{"compound": "Ti₃Ru₂", "space_group": "P4/mmm", "method": "r2SCAN meta-GGA", "total spin moment [μB/formula unit]": 0.00}
{"compound": "Li₃Mn₄PaO₁₂", "space_group": "Im-3", "method": "r²SCAN+U", "net moment [μB/formula unit]": 12.0}
{"compound": "Fe4GaAl3", "space_group": "Pmmm", "method": "r2SCAN meta-GGA", "magnetic moment [μB per formula unit]": 0.00}
{"compound": "TiNi4Te", "space_group": "F-43m", "method": "r2SCAN meta-GGA", "total spin moment per formula unit [μB]": 2.00}
{"compound": "CaNi₃Cr₄O₁₂", "space_group": "Im-3", "method": "r2SCAN meta-GGA", "remark": "another spin order may be lower", "total spin moment [μB per formula unit]": 13.98}
{"compound": "Rb₅TeCl₃", "space_group": "Cmcm", "method": "r²SCAN+rVV10", "net moment [μB/formula unit]": 0.00}
{"compound": "RbBi₃O₄F₂", "space_group": "Amm2", "method": "r2SCAN meta-GGA", "net magnetic moment [μB/formula unit]": 0.00}
{"compound": "ErCrB₄", "space_group": "Cmmm", "method": "GGA-PBE", "remark": "4f moments left out", "total spin moment per formula unit [μB]": 0.00}
{"compound": "Na₂MgP", "space_group": "P4/nmm", "method": "r2SCAN meta-GGA", "magnetic moment per formula unit [μB]": 0.00}
{"compound": "Sc17Ti4Ta4C21", "space_group": "P-1", "method": "r2SCAN meta-GGA", "remark": "the magnetic order is undecided", "magnetic moment per formula unit [μB]": 2.97}
{"compound": "NaHF2", "space_group": "R-3m", "method": "r²SCAN+rVV10", "magnetic moment [μB/formula unit]": 0.00}
{"compound": "Fe₄AlSi₃", "space_group": "R3", "method": "r2SCAN meta-GGA", "magnetic moment per formula unit [μB]": 5.46}